First-principles data

## monoclinic Zn2Ge3O8 (C2/m)
r2SCAN results
ratio of bulk modulus to shear modulus: 3.62
speed of longitudinal sound waves: 6.32 km/s
transverse sound velocity: 2.84 km/s
average sound speed v_avg: 3.20 km/s
Debye temperature: 438 K
minimum lattice thermal conductivity: 1.4 W/m·K

## cubic V6PdSb (vanadium palladium antimonide) (Pm-3)
r2SCAN results
remark: metallic, and in good metals electrons carry most of the heat
ratio of bulk modulus to shear modulus: 1.82
speed of longitudinal sound waves: 5.56 km/s
transverse sound velocity: 3.13 km/s
average sound speed v_avg: 3.48 km/s
Debye temperature: 423 K
minimum lattice thermal conductivity: 1.1 W/m·K

## Yb2Pb (P63/mmc)
r2SCAN results
remark: metallic, and in good metals electrons carry most of the heat
ratio of bulk modulus to shear modulus: 1.59
speed of longitudinal sound waves: 2.68 km/s
transverse sound velocity: 1.57 km/s
average sound speed v_avg: 1.74 km/s
Debye temperature: 168 K
minimum lattice thermal conductivity: 0.34 W/m·K

## tetragonal BaIr2GaGe (barium iridium gallium germanide) (I4mm)
r2SCAN results
remark: metallic, and in good metals electrons carry most of the heat
ratio of bulk modulus to shear modulus: 1.40
speed of longitudinal sound waves: 3.75 km/s
transverse sound velocity: 2.26 km/s
average sound speed v_avg: 2.50 km/s
Debye temperature: 271 K
minimum lattice thermal conductivity: 0.61 W/m·K

## tetragonal Co6AlGe (cobalt aluminum germanide) (P4/mmm)
r2SCAN results
remark: metallic, and in good metals electrons carry most of the heat
ratio of bulk modulus to shear modulus: 2.37
speed of longitudinal sound waves: 5.57 km/s
transverse sound velocity: 2.89 km/s
average sound speed v_avg: 3.24 km/s
Debye temperature: 426 K
minimum lattice thermal conductivity: 1.2 W/m·K

## cubic YCu3O4 (yttrium copper oxide) (Pm-3n)
r2SCAN results
ratio of bulk modulus to shear modulus: 3.41
speed of longitudinal sound waves: 6.17 km/s
transverse sound velocity: 2.83 km/s
average sound speed v_avg: 3.19 km/s
Debye temperature: 428 K
minimum lattice thermal conductivity: 1.3 W/m·K

## orthorhombic Zr6NiRu5 intermetallic (Immm)
r2SCAN results
remark: metallic, and in good metals electrons carry most of the heat
ratio of bulk modulus to shear modulus: 2.37
speed of longitudinal sound waves: 5.62 km/s
transverse sound velocity: 2.92 km/s
average sound speed v_avg: 3.27 km/s
Debye temperature: 377 K
minimum lattice thermal conductivity: 0.96 W/m·K

## ScAl (Pbam)
r2SCAN results
remark: metallic, and in good metals electrons carry most of the heat
ratio of bulk modulus to shear modulus: 1.70
speed of longitudinal sound waves: 6.82 km/s
transverse sound velocity: 3.91 km/s
average sound speed v_avg: 4.35 km/s
Debye temperature: 481 K
minimum lattice thermal conductivity: 1.1 W/m·K

## orthorhombic Li2La2Si3 (lithium lanthanum silicide) (Cmcm)
r2SCAN results
remark: metallic, and in good metals electrons carry most of the heat
ratio of bulk modulus to shear modulus: 1.36
speed of longitudinal sound waves: 5.55 km/s
transverse sound velocity: 3.38 km/s
average sound speed v_avg: 3.74 km/s
Debye temperature: 403 K
minimum lattice thermal conductivity: 0.90 W/m·K

## cubic Sr2Ca6PtAg intermetallic (Fm-3m)
r2SCAN results
remark: metallic, and in good metals electrons carry most of the heat
ratio of bulk modulus to shear modulus: 2.26
speed of longitudinal sound waves: 3.53 km/s
transverse sound velocity: 1.86 km/s
average sound speed v_avg: 2.08 km/s
Debye temperature: 182 K
minimum lattice thermal conductivity: 0.35 W/m·K

## monoclinic FePO4·H2O (C2/c)
r2SCAN+U results
ratio of bulk modulus to shear modulus: 1.63
speed of longitudinal sound waves: 6.49 km/s
transverse sound velocity: 3.77 km/s
average sound speed v_avg: 4.18 km/s
Debye temperature: 583 K
minimum lattice thermal conductivity: 1.7 W/m·K

## tetragonal Sr2Pt3GaSi4 (strontium platinum gallium silicide) (P-4m2)
r2SCAN results
remark: metallic, and in good metals electrons carry most of the heat
ratio of bulk modulus to shear modulus: 2.65
speed of longitudinal sound waves: 4.55 km/s
transverse sound velocity: 2.28 km/s
average sound speed v_avg: 2.56 km/s
Debye temperature: 288 K
minimum lattice thermal conductivity: 0.72 W/m·K

## tetragonal V5WCr4 intermetallic (P4/mmm)
r2SCAN results
remark: metallic, and in good metals electrons carry most of the heat
ratio of bulk modulus to shear modulus: 2.29
speed of longitudinal sound waves: 5.36 km/s
transverse sound velocity: 2.82 km/s
average sound speed v_avg: 3.15 km/s
Debye temperature: 398 K
minimum lattice thermal conductivity: 1.1 W/m·K

## Nb3AlC (Cmcm)
r2SCAN results
remark: metallic, and in good metals electrons carry most of the heat
ratio of bulk modulus to shear modulus: 1.90
speed of longitudinal sound waves: 6.94 km/s
transverse sound velocity: 3.86 km/s
average sound speed v_avg: 4.29 km/s
Debye temperature: 518 K
minimum lattice thermal conductivity: 1.3 W/m·K

## monoclinic AgFe(SO4)2 (C2/m)
r2SCAN+U results
ratio of bulk modulus to shear modulus: 1.94
speed of longitudinal sound waves: 4.59 km/s
transverse sound velocity: 2.54 km/s
average sound speed v_avg: 2.83 km/s
Debye temperature: 361 K
minimum lattice thermal conductivity: 0.99 W/m·K

## BaVO2(AsO4) (P21/c)
r2SCAN results
ratio of bulk modulus to shear modulus: 2.09
speed of longitudinal sound waves: 4.81 km/s
transverse sound velocity: 2.60 km/s
average sound speed v_avg: 2.90 km/s
Debye temperature: 354 K
minimum lattice thermal conductivity: 0.94 W/m·K

## rhombohedral LaAg8Te6 (lanthanum silver telluride) (R-3)
r2SCAN+rVV10 results
remark: metallic, and in good metals electrons carry most of the heat
ratio of bulk modulus to shear modulus: 2.60
speed of longitudinal sound waves: 2.59 km/s
transverse sound velocity: 1.31 km/s
average sound speed v_avg: 1.47 km/s
Debye temperature: 147 K
minimum lattice thermal conductivity: 0.33 W/m·K

## orthorhombic Zr2CoPt intermetallic (Amm2)
r2SCAN results
remark: metallic, and in good metals electrons carry most of the heat
ratio of bulk modulus to shear modulus: 3.36
speed of longitudinal sound waves: 4.60 km/s
transverse sound velocity: 2.12 km/s
average sound speed v_avg: 2.39 km/s
Debye temperature: 272 K
minimum lattice thermal conductivity: 0.72 W/m·K

## monoclinic Pd2Pt8Zn intermetallic (C2/m)
r2SCAN results
remark: metallic, and in good metals electrons carry most of the heat
ratio of bulk modulus to shear modulus: 3.58
speed of longitudinal sound waves: 4.24 km/s
transverse sound velocity: 1.91 km/s
average sound speed v_avg: 2.16 km/s
Debye temperature: 260 K
minimum lattice thermal conductivity: 0.74 W/m·K

## hexagonal Pd6InSb (palladium indium antimonide) (P-6m2)
r2SCAN results
remark: metallic, and in good metals electrons carry most of the heat
ratio of bulk modulus to shear modulus: 3.94
speed of longitudinal sound waves: 4.39 km/s
transverse sound velocity: 1.91 km/s
average sound speed v_avg: 2.16 km/s
Debye temperature: 255 K
minimum lattice thermal conductivity: 0.72 W/m·K

## cubic MgZn7Se8 (magnesium zinc selenide) (F-43m)
r2SCAN results
ratio of bulk modulus to shear modulus: 2.27
speed of longitudinal sound waves: 4.47 km/s
transverse sound velocity: 2.35 km/s
average sound speed v_avg: 2.63 km/s
Debye temperature: 275 K
minimum lattice thermal conductivity: 0.63 W/m·K

## Mg14NiMnO16 (P4/mmm)
r2SCAN+U results
ratio of bulk modulus to shear modulus: 1.33
speed of longitudinal sound waves: 9.28 km/s
transverse sound velocity: 5.69 km/s
average sound speed v_avg: 6.28 km/s
Debye temperature: 886 K
minimum lattice thermal conductivity: 2.6 W/m·K

## rhombohedral NaSr3TaO6 (sodium strontium tantalum oxide) (R-3c)
r2SCAN results
ratio of bulk modulus to shear modulus: 1.76
speed of longitudinal sound waves: 5.53 km/s
transverse sound velocity: 3.14 km/s
average sound speed v_avg: 3.50 km/s
Debye temperature: 426 K
minimum lattice thermal conductivity: 1.1 W/m·K

## YMg2Pd (Cmcm)
r2SCAN results
remark: metallic, and in good metals electrons carry most of the heat
ratio of bulk modulus to shear modulus: 2.29
speed of longitudinal sound waves: 4.70 km/s
transverse sound velocity: 2.47 km/s
average sound speed v_avg: 2.76 km/s
Debye temperature: 293 K
minimum lattice thermal conductivity: 0.68 W/m·K